La₄CuZn (P4/mmm, tetragonal) | r2SCAN | energy above the convex hull: 21 meV/atom | E_coh: 3.67 eV atom⁻¹ | total DOS at the Fermi energy: 0.90 per eV per atom | γ_bare: 12.72 mJ/(mol K²) | ρ: 6.41 g/cm³